hybrid DFT (HSE06) run on monoclinic tetrahydroxydiboron (P2_1/c, No. 14) finished: calculated band gap = 6.4 eV
DFT (r2SCAN) run on tetragonal LiNi2H3 (lithium nickel hydride) (I4/mmm, No. 139) finished: calculated band gap = 0.0 eV
DFT (r2SCAN) run on tetragonal MgRh2As (magnesium rhodium arsenide) (P4/mmm, No. 123) finished: calculated band gap = 0.0 eV
hybrid DFT (HSE06) run on monoclinic Na3Ca2PuO6 (sodium calcium plutonium oxide) (C2/m, No. 12) finished: calculated band gap = 3.1 eV
r2SCAN+rVV10 run on Li2InPaBr8 (P2/m) finished: calculated band gap = 0.5 eV
mBJ run on orthorhombic CdZn5Te6 (cadmium zinc telluride) (Pmm2, No. 25) finished: calculated band gap = 2.2 eV
hybrid DFT (HSE06) run on orthorhombic CuP2Se (Pbca, No. 61) finished: calculated band gap = 1.5 eV
DFT (r2SCAN) run on TlGeIO6 (P312) finished: calculated band gap = 2.3 eV
hybrid DFT (HSE06) run on tetragonal TaAsO4 (I-4, No. 82) finished: calculated band gap = 4.9 eV
MS0 run on orthorhombic intermetallic CaYZn2Ga4 (Amm2, No. 38) finished: calculated band gap = 0.0 eV
hybrid DFT (HSE06) run on orthorhombic Au2CdGeS4 (Pmn2_1, No. 31), -1.6% equibiaxial strain in (100) finished: calculated band gap = 2.0 eV
hybrid DFT (HSE06) run on tetragonal CmFeAsO (P4/nmm, No. 129) finished: calculated band gap = 1.1 eV
hybrid DFT (HSE06) run on rhombohedral Sr3LuRhO6 (strontium lutetium rhodium oxide) (R-3c, No. 167) finished: calculated band gap = 4.1 eV
evGW0@PBEsol run on orthorhombic RbKNb2O6 (rubidium potassium niobium oxide) (Amm2, No. 38), 2:2 superlattice finished: calculated band gap = 4.3 eV
hybrid DFT (HSE06) run on monoclinic PtTeIBr (P2_1/m, No. 11) finished: calculated band gap = 0.4 eV
DFT (r2SCAN) run on VFe4Co3Be16 (P-43m) finished: calculated band gap = 0.0 eV
hybrid DFT (HSE06) run on cubic Eu3AsBr3 (Pm-3m, No. 221) finished: calculated band gap = 0.8 eV
hybrid DFT (HSE06) run on tetragonal BaCdSbF (P4/nmm, No. 129) finished: calculated band gap = 0.9 eV
hybrid DFT (HSE06) run on monoclinic ordered Na1.5Li1.5As (P2_1/m, No. 11) finished: calculated band gap = 1.3 eV
hybrid DFT (HSE06) run on tetragonal lanthanum oxyfluoride (P4/nmm, No. 129), constrained to the PrOF lattice finished: calculated band gap = 3.8 eV
HISS+SOC run on trigonal Ag2TeI6 (P-31m, No. 162), sheet, N = 4 layers finished: calculated band gap = 1.9 eV
DFT (r2SCAN) run on orthorhombic intermetallic Sr5Ca6 (Immm, No. 71) finished: calculated band gap = 0.0 eV
revTPSS run on orthorhombic Pd3Ag2Sb (palladium silver antimonide) (Cmmm, No. 65) finished: calculated band gap = 0.0 eV
hybrid DFT (HSE06) run on orthorhombic ZrSnSeS2 (Pnma, No. 62) finished: calculated band gap = 1.2 eV